First-principles data

When Ga₆ON₅ (P3m1) is calculated with r²SCAN, the volume is 12 Å³/atom. We ran M08-SO on epsilon-MoO₃ (+3% uniaxial deformation along [100], cell otherwise fixed) and found that its calculated band gap is 6.9 eV. Measurements on unstrained MoO3 (Pnma) find an optical gap of 3.05 eV (direct edge, optical spectra). We ran r2SCAN+rVV10 on C₁₈H₁₈Cl₂F₄N₂Pd (P-1) and found that its electrons per atom (filled shells, C 2p) is 2.7, its band centre from the valence band top (filled shells, C 2p) is -5.25 eV, its electrons per atom (filled shells, Cl 3p) is 5.6, its band centre from the valence band top (filled shells, Cl 3p) is -1.64 eV, its electrons per atom (filled shells, F 2p) is 5.3 and its band centre from the valence band top (filled shells, F 2p) is -6.19 eV. We ran r²SCAN on Zn₂Ti₅C₃ (R-3m) and found that its electrons per atom (filled shells, Ti 3d) is 2.8, its band centre from the Fermi level (filled shells, Ti 3d) is -2.30 eV, its electrons per atom (filled shells, Zn 3d) is 10, its band centre from the Fermi level (filled shells, Zn 3d) is -6.82 eV, its electrons per atom (filled shells, C 2p) is 3.4 and its band centre from the Fermi level (filled shells, C 2p) is -3.34 eV.